formula & symmetry & system & method & remark & result \\
\hline
cubic VCr2Ru & F-43m & - & DFT-r2SCAN & - & d ln μ/d ln V of the magnetic moment μ 2.12; K 163 GPa \\
tetragonal ZnMo8O10 & I41md & - & DFT-r2SCAN & - & net magnetization 0.00 μB/atom \\
tetragonal Sc2Au6Zn & P42/mnm & - & DFT-r2SCAN & - & plasma energy ħω_p 4.01 eV; √⟨v_F²⟩ 5.58 ×10⁵ m/s; product of electrical resistivity ρ and carrier mean free path λ 18.4 ×10⁻¹⁶ Ω m²; smallest principal plasma frequency 3.77 eV; max. plasma freq. 4.45 eV; ρ0λ along the best axis 16.3 ×10⁻¹⁶ Ω m² \\
In2O3 & Pbcn & at 300 K & DFT-r2SCAN & - & wavenumber below which vibrational modes carry 50% of the heat current 63 1/cm; wavenumber below which vibrational modes carry 90% of the heat current 159 1/cm \\
hexagonal Ca2AgCuAs2 & P-6m2 & - & DFT-PBEsol & - & ΔHf -0.76 eV per atom \\
orthorhombic NbCu & Cmcm & - & DFT-r2SCAN & metallic, and in good metals electrons carry most of the heat & electron thermal conductivity ke at room temperature (WF law) 25 W/m·K; bulk-to-shear modulus ratio 3.48; compressional wave velocity 5.23 km s⁻¹; transverse wave speed cT 2.38 km s⁻¹; Debye velocity 2.69 km s⁻¹; Debye temperature (ΘD) 326 K; κph,min 0.92 W/m·K \\
orthorhombic SnHg3Se4 & Pmn21 & - & DFT-HSE06 & - & ΔHf -0.25 eV per atom \\
orthorhombic ordered Mg0.5Hg0.5S0.25Se0.25Te0.5 & Cmm2 & - & DFT-r2SCAN & - & lowest optical phonon frequency at Γ (imaginary shown as negative) 15.18 1/cm \\
monoclinic Cs3CePu2Se6 & C2/m & - & r2SCAN+rVV10 & - & NN Pu–Se separation 2.95 angstrom; NN Ce–Se separation 2.99 angstrom; NN Cs–Se separation 3.58 angstrom \\
tetragonal CuZnSiPSe2 & I-42d & light: 638, lifetime: 1, gap: HSE06, bands: semilocal & HSE06, with r2SCAN's spin-orbit correction & - & calculated band gap Eg in the photovoltaic cell 1.89 eV \\
trigonal YMgAl4 & P-3m1 & - & DFT-r2SCAN & - & electron occupation of the 4d subshell per yttrium atom 2.3; centroid of the occupied Y 4d PDOS (EF = 0) -2.02 eV; electron occupation of the 3p subshell per aluminum atom 2.4; centroid of the occupied Al 3p PDOS (EF = 0) -3.54 eV \\
cubic ScTiMn4 & F-43m & - & PET-OMat-S (machine-learned potential) & - & average volume per atom 13.2 Å³/atom \\
tetragonal Sc4Co3Al16 & P4/mmm & - & DFT-r2SCAN & - & bulk modulus 106 GPa \\
BiSbF8 & P21/m & electrons & HSE06 + SOC & - & thermoelectric power (TEP) at room temperature with doping of 1e+18 per cubic centimetre -486 μV K⁻¹; thermoelectric power (TEP) at room temperature with doping of 1e+19 per cubic centimetre -291 μV K⁻¹; thermoelectric power (TEP) at room temperature with doping of 1e+20 per cubic centimetre -120 μV K⁻¹; thermoelectric power (TEP) at room temperature with doping of 1e+21 per cubic centimetre -34 μV K⁻¹ \\
rhombohedral K3Pu3GeS8 & R-3m & - & r2SCAN+rVV10 & - & size of the spin moment per plutonium atom with spin-orbit interaction included 4.16 Bohr magnetons; net spin moment μS from a spin-orbit calculation 12.57 μB per formula unit \\
orthorhombic Li4SnS4 & - & p-type transport & r2SCAN + SOC & - & thermoelectric power (TEP) at 600 K with doping of 1e+18 per cubic centimetre 682 μV K⁻¹; thermoelectric power (TEP) at 600 K with doping of 1e+19 per cubic centimetre 485 μV K⁻¹; thermoelectric power (TEP) at 600 K with doping of 1e+20 per cubic centimetre 294 μV K⁻¹; thermoelectric power (TEP) at 600 K with doping of 1e+21 per cubic centimetre 134 μV K⁻¹ \\